Ca2NiCoSi4O12 (C2) by r2SCAN+U -> vibrational entropy (50 K) 12 J/(mol K), vibrational entropy (100 K) 60 J/(mol K), vibrational entropy (200 K) 190 J/(mol K), vibrational entropy (298 K) 308 J/(mol K), vibrational entropy (600 K) 582 J/(mol K), vibrational entropy (1000 K) 816 J/(mol K)
Cs2CaYbAs2 (#115) by r2SCAN+rVV10 -> energy above hull 6 meV/atom, cohesive energy 3.08 eV/atom, states at Fermi level 0.22 per eV per atom, unenhanced Sommerfeld coefficient 3.06 mJ/(mol K²), density 4.85 g/cm³, formation energy with spin-orbit coupling -1.051 eV/atom
Rh7Ni2 (#162), (0001) surface, 12.8 Å film by PBEsol+DMFT -> electronic heat capacity coefficient γ 64.674 mJ/(mol K²)
CaNiAl9 (#194) by r2SCAN -> vibrational entropy (50 K) 16 J/(mol K), vibrational entropy (100 K) 72 J/(mol K), vibrational entropy (200 K) 194 J/(mol K), vibrational entropy (298 K) 287 J/(mol K), vibrational entropy (600 K) 468 J/(mol K), vibrational entropy (1000 K) 605 J/(mol K)
Ca2CuRh3O8 (Cm) by r2SCAN -> vibrational entropy (50 K) 15 J/(mol K), vibrational entropy (100 K) 59 J/(mol K), vibrational entropy (200 K) 162 J/(mol K), vibrational entropy (298 K) 258 J/(mol K), vibrational entropy (600 K) 469 J/(mol K), vibrational entropy (1000 K) 640 J/(mol K)
ZnScInF6 (P312) by r2SCAN -> isochoric heat capacity (50 K) 63.0 J/(mol K), isochoric heat capacity (100 K) 113.4 J/(mol K), isochoric heat capacity (200 K) 171.9 J/(mol K), isochoric heat capacity (298 K) 196.2 J/(mol K), isochoric heat capacity (600 K) 216.9 J/(mol K), isochoric heat capacity (1000 K) 221.4 J/(mol K)
Hf3NbC2N2 (P-6m2) by PBEsol+DMFT -> electronic heat capacity coefficient γ 4.696 mJ/(mol K²)
Ba2Pd6SiSb (#166) by r2SCAN -> energy above hull 55 meV/atom, cohesive energy 4.28 eV/atom, states at Fermi level 0.42 per eV per atom, unenhanced Sommerfeld coefficient 9.8 mJ/(mol K²), density 7.73 g/cm³, formation energy with spin-orbit coupling -0.687 eV/atom
FeV2InN (#123) by PBEsol+DMFT -> electronic heat capacity coefficient γ 41.750 mJ/(mol K²)
NbNi12Sb3 (P4/mmm) by r2SCAN -> energy above hull 38 meV/atom, cohesive energy 4.50 eV/atom, states at Fermi level 0.63 per eV per atom, unenhanced Sommerfeld coefficient 23.8 mJ/(mol K²), density 9.67 g/cm³, formation energy with spin-orbit coupling -0.126 eV/atom
FeGaTeO6 (#163) by harmonic phonons (r2SCAN, with PBEsol+U's Born charges) -> ratio of the lowest phonon gap's upper edge to its lower (1 if there is no gap) by r2SCAN 1.04, zero-point energy by r2SCAN 73.5 meV per atom, vibrational entropy at 298 K by r2SCAN 146.7 J/(mol K), harmonic heat capacity at 298 K by r2SCAN 163.8 J/(mol K)
Ba2SrBiO6 (P-31c) by r2SCAN -> energy above hull 137 meV/atom, cohesive energy 4.63 eV/atom, states at Fermi level 0.67 per eV per atom, unenhanced Sommerfeld coefficient 15.7 mJ/(mol K²), density 5.70 g/cm³, formation energy with spin-orbit coupling -2.068 eV/atom